Compound, Theory, Remark, Result
I4/mmm WSi2(001) on Pm-3m RuAl(100), r2SCAN+rVV10, -, ideal work of separation (W_sep) 6.16 J m-2; shortest nearest-neighbour distance across the interface 2.22 angstrom; CPD 0.247 eV
tetragonal TiAlN2 (001) [rock salt (100)]/hexagonal CdS (10-10) interface, r2SCAN+rVV10, this method failed a lab check: work of separation, ideal work of separation (W_sep) 1.03 J m-2
cubic NdSe (100)/cubic TiC (100) interface, r2SCAN+rVV10, -, ideal work of separation (W_sep) 1.30 J m-2; shortest nearest-neighbour distance across the interface 2.75 angstrom; CPD -2.07 eV
"tetragonal Ga2AsP (100) [zincblende (110)]/tetragonal Si3Ge (112) [diamond structure (110)] interface, lattice match 2", r2SCAN+rVV10, -, ideal work of adhesion 2.67 J m-2; smallest atom-to-atom distance between the two slabs 2.28 angstrom; interfacial dipole step Δ_dip -0.16 eV
"hexagonal SrPd5 (0001)/W5Si3-type V5Si3 (101) interface, lattice match 2", r2SCAN+rVV10, -, ideal work of separation (W_sep) 4.47 J m-2; shortest nearest-neighbour distance across the interface 2.38 angstrom; CPD 1.27 eV
4H-CdBr2 (0001) [4H polytype]/hexagonal CdS (10-10) interface, r2SCAN+rVV10, -, ideal work of separation (W_sep) 0.253 J m-2; shortest nearest-neighbour distance across the interface 3.27 angstrom; interface dipole (ID) -0.584 eV
orthorhombic Pt2Ge3 (100)/rhombohedral Tl2O (0001) interface, r2SCAN+rVV10, this method failed a lab check: work of separation, ideal work of separation (W_sep) 1.33 J m-2
orthorhombic Cu2SnTe3 (010)/tetragonal PrOBr (001) interface, r2SCAN+rVV10, this method failed a lab check: work of separation, ideal work of separation (W_sep) 0.168 J m-2
cubic Ge (110)/cubic GaP (110) interface, r2SCAN+rVV10, -, ideal work of adhesion 2.29 J m-2; smallest atom-to-atom distance between the two slabs 2.35 angstrom
cubic ScPdSb (110)/hexagonal MoTe2 (0001) interface, r2SCAN+rVV10, -, ideal work of separation (W_sep) 0.648 J m-2; shortest nearest-neighbour distance across the interface 2.68 angstrom; interface dipole (ID) -0.0866 eV
monoclinic BiO2 (111)/ε-GaSe (0001) interface, r2SCAN+rVV10, -, ideal work of separation (W_sep) 0.394 J m-2; shortest nearest-neighbour distance across the interface 3.03 angstrom; interface dipole (ID) 0.861 eV
orthorhombic Mo2C (010)/cubic HfW2 (111) interface, r2SCAN+rVV10, -, ideal work of separation (W_sep) 5.37 J m-2; shortest nearest-neighbour distance across the interface 2.17 angstrom; CPD -0.908 eV
orthorhombic Bi2TeO5 (100)/hexagonal MoSe2 (0001) interface, r2SCAN+rVV10, -, ideal work of separation (W_sep) 0.331 J m-2; shortest nearest-neighbour distance across the interface 3.28 angstrom; interface dipole (ID) -0.0575 eV
orthorhombic Y4C5 (110)/hexagonal WC (11-20) interface, r2SCAN+rVV10, -, ideal work of separation (W_sep) 2.99 J m-2; shortest nearest-neighbour distance across the interface 1.47 angstrom; CPD -1.20 eV
"cubic YIr2 (110)/cubic TbHg (110) interface, lattice match 2", r2SCAN+rVV10, -, ideal work of separation (W_sep) 3.57 J m-2; shortest nearest-neighbour distance across the interface 2.69 angstrom; CPD 0.841 eV
"413 MAX phase AlTi4N3 (0001)/cubic InAs (110) interface, lattice match 3", r2SCAN+rVV10, this method failed a lab check: work of separation, ideal work of separation (W_sep) 2.75 J m-2
Pnma HfSi(110) on P-4m2 Ga2AsP(001) [zincblende (100)], r2SCAN+rVV10, this method failed a lab check: work of separation, ideal work of separation (W_sep) 1.62 J m-2
cubic InAs (110)/B3 AlSb (110) interface, r2SCAN+rVV10, -, ideal work of adhesion 1.51 J m-2; smallest atom-to-atom distance between the two slabs 2.46 angstrom; interfacial dipole step Δ_dip -0.07 eV
"tetragonal ZnF2 (100)/monoclinic Nb2O5 (001) interface, lattice match 2", r2SCAN+rVV10, -, ideal work of separation (W_sep) 0.872 J m-2; shortest nearest-neighbour distance across the interface 1.88 angstrom; interface dipole (ID) 0.212 eV
P4/mbm Mo3B2(100) on Fm-3m ErSb(100), r2SCAN+rVV10, -, ideal work of separation (W_sep) 2.73 J m-2; shortest nearest-neighbour distance across the interface 2.43 angstrom; CPD 0.422 eV
hexagonal TaB2 (10-11)/hexagonal ScTe (10-10) interface, r2SCAN+rVV10, -, ideal work of separation (W_sep) 1.11 J m-2; shortest nearest-neighbour distance across the interface 2.32 angstrom; CPD 0.90 eV
orthorhombic WP2 (010)/cubic HfRu (100) interface, r2SCAN+rVV10, -, ideal work of separation (W_sep) 3.93 J m-2; shortest nearest-neighbour distance across the interface 2.53 angstrom; CPD 0.698 eV
hexagonal Zr (0001)/monoclinic Ba2ZnO3 (010) interface, r2SCAN+rVV10, this method failed a lab check: work of separation, ideal work of separation (W_sep) 1.15 J m-2
mullite-type Bi2Al4O9 (100)/monoclinic Al2O3 (100) interface, r2SCAN+rVV10, -, ideal work of separation (W_sep) 0.179 J m-2; shortest nearest-neighbour distance across the interface 3.08 angstrom; interface dipole (ID) 0.0300 eV
orthorhombic LaAsTe (001)/cubic ZnS (110) interface, r2SCAN+rVV10, -, ideal work of separation (W_sep) 0.618 J m-2; shortest nearest-neighbour distance across the interface 2.60 angstrom; interface dipole (ID) -0.514 eV
Pnma TiSi(001) on R-3m PdCoO2(0001), r2SCAN+rVV10, -, ideal work of separation (W_sep) 4.91 J m-2; shortest nearest-neighbour distance across the interface 2.27 angstrom; CPD -0.54 eV
orthorhombic CoB (001)/orthorhombic Cu2ZnSiS4 (010) interface, r2SCAN+rVV10, this method failed a lab check: work of separation, ideal work of separation (W_sep) 1.23 J m-2
P6/mmm YCu5(10-10) on Pm-3m RuAl(100), r2SCAN+rVV10, -, ideal work of separation (W_sep) 3.98 J m-2; shortest nearest-neighbour distance across the interface 2.46 angstrom; CPD -1.10 eV
Zn (0001) bonded to MgWO4 (010) (wolframite type), r2SCAN+rVV10, this method failed a lab check: a work of adhesion's change between two substrates, separation work 0.430 J m-2; work of adhesion (limited to the metal's work of cohesion) 0.425 J m-2; contact angle θ 105 degrees
"C49 ZrSi2 (001)/hexagonal BaAgP (11-20) interface, lattice match 4", r2SCAN+rVV10, this method failed a lab check: work of separation, ideal work of separation (W_sep) 1.78 J m-2
trigonal TiSe2 (0001)/ε-ZnO2H2 (010) interface, r2SCAN+rVV10, this method failed a lab check: work of separation, ideal work of separation (W_sep) 0.354 J m-2
hexagonal ZnO (11-20)/cubic ZnS (100) interface, r2SCAN+rVV10, -, ideal work of adhesion 1.41 J m-2; smallest atom-to-atom distance between the two slabs 1.92 angstrom; interfacial dipole step Δ_dip 0.41 eV